Computed values

| Compound | Symmetry | Case | Theory | Remark | Result |
|---|---|---|---|---|---|
| ordered AgSn<sub>0.5</sub>Si<sub>0.5</sub>Te<sub>2</sub> | Fmm2 | - | r²SCAN+rVV10 | - | specific heat at constant volume at 298 K 0.219 J g⁻¹ K⁻¹ |
| amorphous 71HfO<sub>2</sub>-29TiO<sub>2</sub> (mol%) | - | - | r²SCAN+rVV10 | a learned potential made the glass; this method failed its lab check; its conductivities tend to be low | thermal conductivity (Allen-Feldman, 100 K) 0.397 W m-1 K-1; thermal conductivity (Allen-Feldman, 150 K) 0.564 W m-1 K-1; thermal conductivity (Allen-Feldman, 200 K) 0.694 W m-1 K-1; thermal conductivity (Allen-Feldman, 250 K) 0.792 W m-1 K-1; thermal conductivity (Allen-Feldman, 400 K) 0.953 W m-1 K-1; thermal conductivity (Allen-Feldman, 500 K) 1.00 W m-1 K-1 |
| ScBi | P63/mmc | - | r²SCAN+rVV10 | - | free-carrier plasma energy without interband screening 2.27 eV; minimum principal-axis bare plasma energy ħω_p,min 2.11 eV; lowest plasmon excitation energy 15.45 eV; solar absorptivity of the opaque material 55 %; luminous transmittance of a 10 nm thick film 26 %; hyperbolic window width 0.00 eV |
| FeCoRh6 | P4/mmm | - | r²SCAN | - | magnetization 0.88 T; spin polarisation at the Fermi level -20 % |
| amorphous 94.7ZrO<sub>2</sub>-5.3Al<sub>2</sub>O<sub>3</sub> (mol%) | - | - | r²SCAN | a learned potential made the glass | static relative permittivity 21.277 |
| Bi2TeO6 | P21/c | electrons | HSE06 + spin-orbit coupling | - | Seebeck coefficient S at T = 600 K and doping concentration 1e+18 cm⁻³ -755 μV K⁻¹; Seebeck coefficient S at T = 600 K and doping concentration 1e+19 cm⁻³ -557 μV K⁻¹; Seebeck coefficient S at T = 600 K and doping concentration 1e+20 cm⁻³ -358 μV K⁻¹; Seebeck coefficient S at T = 600 K and doping concentration 1e+21 cm⁻³ -161 μV K⁻¹ |
| SnS<sub>2</sub>/MoO<sub>3</sub> heterobilayer | - | - | r²SCAN+rVV10 with HSE06 band edges | - | conduction-band offset (top layer minus the bottom layer) 1.473 eV |
| MgAu6Sb | P4/mmm | - | r²SCAN | - | bare plasma frequency ω<sub>pl</sub> 5.59 eV; RMS Fermi velocity 8.31 ×10⁵ m/s; ρλ 14.0 ×10⁻¹⁶ Ω m²; smallest intraband plasma frequency 5.03 eV; Drude plasma energy (maximum over directions) 5.85 eV; ρλ along the most favorable axis 12.9 ×10⁻¹⁶ Ω m² |
| Al<sub>2</sub>NSc<sub>6</sub> | Fm-3m | - | r²SCAN | - | cell volume per atom 19.4 Å3/atom |
| IrS<sub>6</sub>Sb<sub>3</sub> | P2<sub>1</sub>/m | absolute temperature 600 K | r²SCAN+rVV10 | - | lattice thermal conductivity 1.2 W m-1 K-1; κ<sub>lat</sub> without phonon-isotope scattering 1.2 W m-1 K-1; lattice thermal conductivity of a polycrystal with 100 nm grains 1.1 W m-1 K-1; lattice contribution to the thermal diffusivity 0.67 mm²/s; C<sub>V</sub> 1.79 MJ/(m³ K); heat-capacity-weighted phonon–phonon linewidth in per cent of frequency 6.4 |
| 1T-Se<sub>2</sub>Ti | - | - | HLE17 | - | density of states within about 0.2 eV of the Fermi energy 0.247 states/eV per atom; average v<sub>F</sub> 2.600 10⁵ m/s |
| full-Heusler Fe<sub>2</sub>GaV | - | - | r²SCAN | without LO-TO splitting | top zone-centre optical mode 271 cm-1 |
| LiPbVO4 | P21/m | - | r²SCAN+rVV10 | - | ΔE<sub>f</sub> -2.24 eV atom⁻¹ |
| La<sub>4</sub>P<sub>5</sub>Zr | I4 | - | r²SCAN+rVV10 | - | ΔE<sub>f</sub> -1.71 eV atom⁻¹ |
| AcNaOSe | P4/nmm | - | r²SCAN | - | electron density-of-states effective mass 0.27 mₑ; conduction band effective density of states N<sub>c</sub> at room temperature 3.6e+18 cm^-3; energy separation to the next conduction band 0.18 eV; hole eff. mass 1.1 mₑ; hole DOS effective mass 3.5 mₑ; N<sub>V</sub> (300 K) 1.7e+20 cm^-3 |
| Li<sub>2</sub>MgO<sub>6</sub>Pt<sub>2</sub> | C2/m | - | r²SCAN | - | avg. Bader charge (Li) 0.92 e; avg. Bader charge (Mg) 1.75 e; avg. Bader charge (Pt) 1.52 e; avg. Bader charge (O) -1.10 e |